MS2 gives niobium(IV) carbide (NbC) (P-6m2) a DOS within ~0.2 eV of E_F of 0.808 states/eV per atom and an average electron speed at the Fermi level of 3.669 10⁵ m/s.

GGA-PBE gives NbRu2 (I4/mmm) (on the lattice of MoRu2) a DOS within ~0.2 eV of E_F of 0.939 states/eV per atom and an average electron speed at the Fermi level of 3.968 10⁵ m/s.